Calculated properties

Mg2Cd2TeSe3 (space group C2) by r²SCAN+rVV10 and r²SCAN → frequency of the most intense Raman mode 65 cm^-1, % of total integrated Raman intensity in the dominant peak 38, absolute Raman scattering efficiency of the strongest line 240 ×10⁻⁹ per cm per sr, total Raman efficiency S_tot 620 ×10⁻⁹ per cm per sr, directionally averaged high-frequency permittivity 5.41
AlTcTh (space group No. 62) by DFT-r2SCAN → E_form -0.44 eV per atom
Hf2TeSe3 (space group P-3m1) by r²SCAN+rVV10 → valence-band hole effective mass within the ab plane 0.18 m0, m*h,∥c 3.6 m0
LaPt4In (space group F-43m) by DFT-r2SCAN → unscreened Drude plasma frequency ħω_p 3.19 eV, first (lowest) plasmon energy 12.43 eV, solar absorptance αs (opaque) 43 %, visible light transmission (VLT) through a 10 nm film 15 %, average imaginary part of the interband relative permittivity (800–2500 nm) 37